Crystal	Space group	Theory	Spin magnetisation [T]
intermetallic MnFe$_6$Co	#166	r2SCAN with spin–orbit coupling	2.60
CoNiPd4	Cmmm	r2SCAN with spin–orbit coupling	0.59
Ti4Co3Zn	Pmmm	r2SCAN with spin–orbit coupling	0.28
intermetallic Ni$_8$Zn$_2$Sn	#12	r2SCAN with spin–orbit coupling	0.19